First-principles data

According to PET-OMat-S (machine-learned potential), monoclinic Ge3Sn3N8 in Pm has a unit cell volume (14 atoms) of 207.8 Å³.
At the r²SCAN level, MAX-phase V2GaC shows a unit cell volume of 94.16 Å³ and a number of formula units Z of 2.
At the PET-OMAD-S (machine-learned potential) level, trigonal TiSi2NbC4 in P3m1 shows a unit cell volume of 95.44 Å³ and a number of atoms in the cell of 8.
At the vdW-DF3-opt2 level, cubic EuO in Fm-3m shows a cell volume V of 125.4 Å³, a number of atoms in the cell of 8 and a volume per atom of 15.68 Å³.
According to r²SCAN, tetragonal TaO2 in I41/amd has a cell volume (12 atoms) of 141.5 Å³.
According to r2SCAN+U, monoclinic Li4Ni3Ti3Sb2O16 in Cm has a conventional cell volume of 582.4 Å³ and a number of formula units Z of 2.
At the HSE06 level, orthorhombic V3Ir5 in Amm2 shows a volume of the conventional unit cell of 216.1 Å³, a number of atoms in the cell of 16 and a volume per atom of 13.51 Å³.
At the r2SCAN+rVV10 level, Rb2Hg2PdBr4Cl4 in C2/m shows a unit cell volume (26 atoms) of 746.7 Å³ and a volume per atom of 28.72 Å³.
According to r²SCAN, LaZn3As3 in Cm has a cell volume V (70 atoms) of 1562 Å³.
According to r²SCAN, orthorhombic BeB2ON2 in Cmc21 has a volume of the unit cell of 150.5 Å³ and a number of atoms in the cell of 24.
At the r²SCAN level, Mg7HfSn7GeF48 in P1 shows a volume of the unit cell of 881.3 Å³ and a number of atoms in the cell of 64.
At the r²SCAN level, cubic K3NaH4 in Pm-3m shows a unit cell volume (8 atoms) of 165.7 Å³.